When monoclinic magnesium tungstate is calculated with r2SCAN+U, the volume of the conventional unit cell (12 atoms) is 131.2 Å³.
When monoclinic Ce₃TiO₈ (cerium titanium oxide) [C2/m] is calculated with DFT (PBEsol), the unit cell volume (Z = 2) is 290.9 Å³.
When CsSnBr2F [P21/c] is calculated with r2SCAN+rVV10, the volume of the unit cell (20 atoms) is 681.2 Å³.
When CsCuSe [P63/mmc] is calculated with DFT (PBEsol), the volume of the conventional unit cell (6 atoms) is 164.2 Å³.